Ag2BaRa4Rb (space group P4/mmm); r2SCAN+rVV10; total magnetic moment: 0.49 μB per formula unit
Al3Co2Fe7 (space group Immm); DFT-PBEsol (remark: another spin order may be lower); total magnetic moment: 16.48 μB per formula unit
SnRuScLi (space group F-43m); DFT-PBE; total magnetic moment: 0.00 μB per formula unit
KI5O13 (space group P1); r2SCAN+rVV10; total magnetic moment: 0.00 μB per formula unit
Ni2USi2 (space group P4/nmm); AM05 (remark: not the ground state); total magnetic moment: 1.51 μB per formula unit
RuMnScSi2 (space group I-4m2); HSEsol; total magnetic moment: 2.91 μB per formula unit
WMnYNaO6 (space group P2_1); hybrid DFT (HSE06); total magnetic moment: 0.00 μB per formula unit
Sc2Cs3Cl9 (space group R-3c); r2SCAN+rVV10; total magnetic moment: 0.00 μB per formula unit
Al4FeMn3 (space group P4/mmm); PBEsol+SOC; total magnetic moment: 6.04 μB per formula unit
Al2NiCo5 (space group Amm2); WC (remark: another spin order may be lower); total magnetic moment: 6.40 μB per formula unit
Mg2CoGa3 (space group Cmcm); DFT (r2SCAN); total magnetic moment: 0.00 μB per formula unit
PtYN (space group F-43m); r2SCAN+D4; total magnetic moment: 0.00 μB per formula unit